First-principles data

When Cs3MnH5 [I4/mcm, No. 140] is calculated with r²SCAN, the modulus of rigidity is 8 GPa and the elastic modulus (E) is 21 GPa.

We ran HSE06 on the Ba3CaRu2O9(10-10) surface [P63/mmc, No. 194] (a half layer of Ba2Ca2 termination above O, from the bulk band edges) and found that its surface ionization energy is 4.0 eV.

When Cs8As2Se [Immm, No. 71] is calculated with r2SCAN+rVV10, the m_e* (DOS) is 0.34 m_0, the N_c at 300 K is 4.9e+18 cm⁻³, the gap to the next-higher conduction band is 0.73 eV, the effective mass of holes is 1.6 m_0, the density of states effective mass of holes is 2.6 m_0 and the hole effective density of states (Nv) at 300 K is 1.1e+20 cm⁻³.

When SrTiSi2O7 [Cmcm, No. 63] is calculated with r²SCAN, the maximum phonon wavenumber is 1305 1/cm, the highest LO phonon frequency at Γ is 1305 1/cm, the mean vibrational frequency is 463 1/cm, the Debye temperature from the first moment of the phonon density of states is 889 K, the max. phononic bandgap width is 122 1/cm and the zero-point vibrational energy (ZPVE) is 86.1 meV/atom.

When the ScInF6(10-14) surface [R-3, No. 148] (2 F termination above ScInF2, from the bulk band edges) is calculated with HSE06, the surface EA is 4.6 eV.

When Fe2Pd8Sb [C2/m, No. 12] is calculated with r2SCAN with spin–orbit coupling, the magnetocrystalline anisotropy constant is 0.26 MJ/m³, the MAE is 0.14 meV per magnetic atom, the magnetocrystalline anisotropy field μ₀H_A is 1.2 T, the magnetic hardness parameter is 1.00, the upper bound on (BH)_max is 66 kJ/m³ and the spin part of the magnetisation is 0.58 T.

When SnMoO4 [I41md, No. 109] is calculated with r²SCAN, the vibrational contribution to the free energy at 50 K is 69 meV/atom, the vibrational contribution to the free energy at 100 K is 68 meV/atom, the vibrational contribution to the free energy at 200 K is 61 meV/atom, the vibrational contribution to the free energy at 298 K is 46 meV/atom, the vibrational contribution to the free energy at 600 K is -33 meV/atom and the vibrational contribution to the free energy at 1000 K is -194 meV/atom.

We ran r²SCAN on Rh4Sn3Pb5 [P-43m, No. 215] (uniaxial strain ε = +1.2% along [110]) and found that its energy difference ΔE with respect to the unstrained lattice is 0.282 meV/atom and its stress along the uniaxial loading direction (positive for tension) is 0.408 GPa.

When CaCr2Bi2 [Pmma, No. 51] is calculated with r²SCAN, the mean atomic volume is 24 Å^3/atom.

We ran r²SCAN on LaSeS [P4/nmm] and found that its average atomic basin volume of lanthanum from Bader analysis is 20.3 Å³, its average atomic basin volume of selenium from Bader analysis is 24.6 Å³ and its average atomic basin volume of sulfur from Bader analysis is 27.8 Å³.

When Li2PtP [R3m, No. 160] is calculated with r²SCAN, the electric field gradient (EFG) V_zz at phosphorus nuclei is -0.39 ×10²¹ V/m² and the η_Q(P) is 0.00.

When B2PSb [P-4m2] is calculated with MACE-MPA-0 (machine-learned potential), the wavenumber of the lowest-lying optical phonon at the Brillouin zone centre (negative if imaginary) is 151.9 1/cm.

We ran GGA-PBEsol on VWP2 [Imm2] and found that its DOS near E_F (about ±0.2 eV) is 0.502 states/eV per atom, its average Fermi velocity is 3.976 10⁵ m/s, its shear modulus (VRH average) is 134.3 GPa, its VRH Young's modulus is 336.2 GPa, its free-carrier plasma energy averaged over all directions is 4.141 eV and its direction-averaged resistivity scaling figure of merit (ρ_0λ) is 12.81 10⁻¹⁶ Ω m².

We ran r²SCAN on La2NiGa7 [P-4m2, No. 115] and found that its R at λ = 450 nm is 55 %, its R at λ = 550 nm is 59 %, its R at λ = 633 nm is 63 % and its R at λ = 650 nm is 63 %.

When Fm-3m TiN(100) on F-43m NbFeSb(100) is calculated with r2SCAN+rVV10, the shortest interatomic distance across the interface is 1.84 Å and the interfacial dipole shift is -0.961 eV.

When CuTe2I [P21/c, No. 14] is calculated with r2SCAN+rVV10, the bulk modulus B is 21 GPa.

When HgSbAs [P3m1, No. 156] is calculated with r2SCAN+rVV10, the average atomic basin volume of mercury from Bader analysis is 27.3 Å³, the average atomic basin volume of antimony from Bader analysis is 25.8 Å³ and the average atomic basin volume of arsenic from Bader analysis is 23.9 Å³.

We ran r2SCAN with HSE06 band edges on Nb3Ga2 on top of AlGaSb2 (001) (remark: this method failed its lab check) and found that its n-type Schottky barrier is 0.65 eV and its p-type Schottky barrier is 0.20 eV.

When Sr2P7Br [P213, No. 198] is calculated with r²SCAN, the per-atom electron population of the occupied P(3p) states is 3.6, the per-atom electron population of the occupied Br(4p) states is 5.7 and the mean energy of the filled bromine 4p states measured from the valence band edge is -2.45 eV.

We ran r2SCAN+D3(BJ)+SOC on C16H16N2S4 [P-1] (remark: doubtful) and found that its electron effective mass is 3.94 m_0.

We ran HSEsol on Cs7BaPd4I24 [Fmm2, No. 42] and found that its formation enthalpy is -1.0 eV/atom.

When a native Ti interstitial in Ba2TiS4 [P21/m, No. 11] (in the growth limit that most favours this defect) is calculated with r2SCAN+rVV10 with HSE06 band edges, the E_f(q = +4, E_F = E_VBM) is -3.12 eV, the E_f(q = +3, E_F = E_VBM) is -2.73 eV, the E_f(q = +2, E_F = E_VBM) is -1.47 eV, the E_f(q = +1, E_F = E_VBM) is 0.65 eV, the E_f(q = 0, E_F = E_VBM) is 3.31 eV and the E_f(q = -1, E_F = E_VBM) is 6.32 eV.

We ran HSE06 with spin–orbit coupling on electron carriers in MgZn2F6 [P42/mnm, No. 136] and found that its maximum power factor divided by relaxation time at 300 K is 3.0 ×10¹⁰ W/(m K² s), its maximum power factor divided by relaxation time at 600 K is 8.2 ×10¹⁰ W/(m K² s) and its maximum power factor divided by relaxation time at 900 K is 15 ×10¹⁰ W/(m K² s).

Experiment gives MnO (Fm-3m) a bulk modulus of 154 GPa (cubic, polycrystal, 293 K). We ran r2SCAN+U on B1 MnO and found that its bulk modulus B is 161 GPa.

We ran r²SCAN on V2O3(SeO4)2 [C2/c, No. 15] and found that its bulk modulus B is 36 GPa.

We ran GGA-PBEsol on Ba2PtCuSb2 [P-6m2, No. 187] (biaxial ε_∥ = +3%, (0001) plane) and found that its DOS near E_F (about ±0.2 eV) is 0.560 states/eV per atom, its energy difference ΔE with respect to the unstrained lattice is 23.26 meV/atom and its mean in-plane normal stress in the tension-positive convention is 4.085 GPa.

We ran r2SCAN with HSE06 band edges on N-site P in Rb2Pt(CN)4 [Imma, No. 74] (Wyckoff site 8g, x = 0.25, y = 0.53, z = 0.25) and found that its (+1/0) CTL above the VBM is 0.66 eV and its (+1/0) CTL below the CBM is 2.83 eV.

We ran r2SCAN-L on ordered Mg0.25Hg0.25Zn0.5S [R3m, No. 160] (remark: doubtful: it includes the strain energy of another functional's geometry) and found that its formation enthalpy is -0.9 eV/atom.

We ran HSE06 on ordered Hg0.25Zn0.75S0.5Te0.5 [P3m1, No. 156] (remark: doubtful: the gap is so narrow that the bands may be inverted) and found that its electron effective mass is 0.10 m_0.

When ScInTe3 [R3m, No. 160] is calculated with r2SCAN+rVV10, the bulk modulus B is 30 GPa.

When Ba2CuSe3 [P21/c, No. 14] is calculated with HSE06, the total magnetic moment per atom is 0.0 μ_B/atom.

When tetragonal Mo5Si3 (110)/cubic BaS (100) is calculated with r2SCAN+rVV10, the shortest interatomic distance across the interface is 2.57 Å and the interfacial dipole shift is 2.44 eV.